r²SCAN+U gives Ba4Mn3O7(BO3) in Amm2 a bulk over shear modulus of 1.98, a longitudinal sound speed of 5.82 km/s, a transverse sound speed of 3.20 km/s, a mean sound speed of 3.57 km/s, a Debye temperature of 440 K and a minimum lattice thermal conductivity of 1.2 W/(m K).

DFT (r2SCAN) predicts that the Mössbauer hyperfine parameters of 193Ir in Ir8In in I4/mmm has a mean isomer shift against Ir metal of -0.20 mm/s.

DFT (r2SCAN) gives ordered Zr2.5Ti0.5Zn2 in P4/mmm an energy of formation of -0.25 eV per atom.

PBEsol+DMFT at 600 K with a fixed double counting gives iron monoaluminide (FeAl) in P4/mmm a magnetic ions' share of the states at the poorer edge of the gap by DMFT, taken as 0 if there is no gap or a wide band sets it of 0.00 %.

DFT (r2SCAN) predicts that K2HfCl4Br2 in I4/m (on the lattice of Rb2HfCl4Br2) has a lowest optical phonon at the zone centre (negative if imaginary) of 25.13 cm⁻¹, a mean electronic relative permittivity of 2.765, a long-wavelength refractive index (mean over directions) of 1.663 and a birefringence (extraordinary less ordinary index) of 0.043.

N12 predicts that La2Pt3Si in Pmm2 has an energy of formation of -1.07 eV per atom.

DFT (r2SCAN) predicts that lanthanum borate (LaBO3) in Cmcm has an energy above hull of 27 meV/atom, a cohesive energy of 7.04 eV/atom and a density of 5.20 g/cm³. In the lab, LaBO3 (high-temperature monoclinic, P21/m) shows a density of 5.12 g/cm³ (X-ray density).

DFT (r2SCAN) gives SrCaZnF6 in P-31c (remark: without LO-TO splitting) a top optical phonon of 453 cm⁻¹.

DFT-PBEsol gives Ge2Si7C3 in Cm a volume of 15.0 Å³ per atom.

DFT (r2SCAN) gives HfTi2C3 in Immm a colour CIELAB (L*) of 73, a colour CIELAB (a*) of 1, a colour CIELAB (b*) of 1 and a colour CIELAB (C*) of 1.

DFT (r2SCAN) predicts that amorphous Ni61Au22P17 (remark: a learned potential made the glass; the alloy has partly unmixed) has a harmonic heat capacity (500 K) of 0.287 J/(g K) and a harmonic heat capacity (600 K) of 0.289 J/(g K).

r²SCAN+rVV10 gives C8H5NO in P21/c a quadrupole coupling size (N) of 3.83 MHz and a highest NQR line (N) of 2.92 MHz.

r²SCAN+rVV10 gives Nd7MnBr12 in R-3 a net moment without 4f moments of 0.00 μB per formula unit.

r²SCAN+U predicts that Rb2Ni(H2P2O7)2·2H2O in P-1 has an electrons per atom (filled shells, Rb 4p) of 6.0, a band centre from the valence band top (filled shells, Rb 4p) of -8.27 eV, an electrons per atom (filled shells, Ni 3d) of 8.2, a band centre from the valence band top (filled shells, Ni 3d) of -1.61 eV, an electrons per atom (filled shells, H 1s) of 0.4 and a band centre from the valence band top (filled shells, H 1s) of -7.20 eV.

DFT (r2SCAN) gives Mg8RhBi2 in C2/m a bulk modulus of 42 GPa.

TASK predicts that HfO2 in Pmn21 (+1.12% shear strain between [100] and [010]) (remark: doubtful) has a mean electron mass of 1.13 electron masses.